Simulation summary

Task: estimate the r²SCAN result for La3Au4Ge4 [Immm].
Answer: volume of the conventional unit cell (22 atoms) 498.5 Å³

Q: What does r2SCAN+D3(BJ) give for VTi2Pt2S10 (vanadium titanium platinum sulfide) [P-3m1]?
A: The volume of the conventional unit cell (15 atoms) is 283.0 Å³ and the volume per atom is 18.86 Å³.

Q: What does MS1 give for Mg4SnGeO8 [F-43m]?
A: The volume of the conventional unit cell (56 atoms) is 603.4 Å³.

Task: estimate the HSE06+D3 result for Li2TeI6 [P-31m].
Answer: volume of the conventional unit cell (Z = 1) 325.6 Å³